Calculated properties

| Formula | Space group | Method | Result |
|---|---|---|---|
| NiAlCu3 | Cm | r2SCAN meta-GGA | unit cell volume 118.5 Å³; number of formula units Z 2 |
| TiZrGe | P$\bar{6}$2m, No. 189 | DFT (PBEsol) | unit cell volume 158.8 Å³; number of formula units Z 3 |
| Al$_{3}$Ni$_{2}$Sr | P6/mmm, No. 191 | HSE06 hybrid DFT | unit cell volume 103.2 Å³; number of atoms in the cell 6; volume per atom 17.20 Å³ |
| LaMnN3 | C2/m | r2SCAN meta-GGA | unit cell volume (20 atoms) 283.8 Å³; volume per atom 14.19 Å³ |
| HfWSe2Te2 | P2/m | MACE-MPA-0 (machine-learned potential) | unit cell volume (6 atoms) 155.5 Å³; volume per atom 25.91 Å³ |
| ordered AlAs$_{0.75}$Sb$_{0.25}$ | R3m, No. 160 | N12 | unit cell volume (hexagonal axes) 571.0 Å³; number of atoms in the cell 24; volume per atom 23.79 Å³ |
| C6H3I2NSe3 | P-1 | r2SCAN+D3(BJ) | unit cell volume (30 atoms) 545.6 Å³ |
| AlGa$_{4}$CuTe$_{8}$ | P$\bar{4}$2m, No. 111 | r2SCAN meta-GGA | unit cell volume 426.5 Å³; number of formula units Z 1 |